Simulation summary

We ran r2SCAN on intermetallic Nb₁₂WAl₃ (Pmmm, orthorhombic) (remark: metallic, and in good metals electrons carry most of the heat) and found that its Pugh ratio (K/G) is 2.85, its speed of sound (longitudinal) is 5.63 km/s, its sound velocity vT (shear mode) is 2.75 km/s, its mean acoustic wave velocity is 3.09 km/s, its Debye temperature TD is 354 K and its minimal lattice thermal conductivity (k_min) is 0.92 W/(m·K).

We ran HSE06 on a substitutional Li impurity at the Zn site (Li_Zn) in SSe₂Zn₃ (Cc, monoclinic) (at (0, 0.08, 0), Wyckoff 4a) and found that its E(0/-1) - E_VBM is 0.09 eV and its E_CBM - E(0/-1) is 2.59 eV.